Computed values

crystal; space group; method; remark; net magnetisation [μB per formula unit]
orthorhombic AlBeCuO4; #62; r2SCAN+U; -; 0.00
monoclinic SnRbF3; #11; rev-vdW-DF2; -; 0.00
cubic PdMgTe; #216; r2SCAN+rVV10; -; 0.00
triclinic W5VY36O72; #2; DFT (r2SCAN); the magnetic order is undecided; 0.94
tetragonal W4B; #115; DFT (r2SCAN); -; 0.00
Rb5TlSe4; P21/m; r2SCAN+rVV10; -; 0.00
kyanite-type Al2GeO5; P-1; DFT (r2SCAN); -; 0.00
MnS6Br2; C2/m; r2SCAN+rVV10; -; 0.00
tetragonal Ru3CoEr2Ge4; #115; DFT (r2SCAN); 4f moments left out; 0.00
monoclinic Ta4Rb2O11; #12; DFT (r2SCAN); -; 0.00
Ca5TeS4; R-3m; DFT (r2SCAN); -; 0.00
monoclinic SnKSiP2; #12; r2SCAN+rVV10; -; 0.00
trigonal PbHg2Ti10B16; #156; DFT (r2SCAN); -; 0.00
trigonal NpCuTlBr6; #163; r2SCAN+U+rVV10; -; 3.00
rhombohedral GaGdO3; #161; DFT-LDA; another spin order may be lower; 7.0
triclinic MoNb2Ti4; #2; DFT (r2SCAN); -; 0.00
RbAlAsH; P3m1; DFT (r2SCAN); -; 0.00
tetragonal KHBr2; #127; r2SCAN+rVV10; -; 0.00
monoclinic CuLaTe2; #14; DFT (r2SCAN); -; 0.00
orthorhombic NbHf2TiO8; #65; hybrid DFT (HSE06); another spin order may be lower; 1.00
AgGaTeS; Pna21; DFT (r2SCAN); -; 0.00
InSn6Te8; R-3; r2SCAN+rVV10; -; 0.00
tetragonal AlFe; #123; DFT (r2SCAN); -; 0.00
(C2H2NCl3)(Cl2); P-1; r2SCAN+D4; -; 0.00